Calculated properties

crystal, space group, method, result
PtRh₂Sc₃Sn₃, P6̄2m, DFT (r2SCAN), unit cell volume 171.0 Å³; number of formula units Z 1
Ga₃HfRh₆Zr₂, Immm, optPBE-vdW, cell volume 380.9 Å³; number of formula units Z 2; volume per atom 15.87 Å³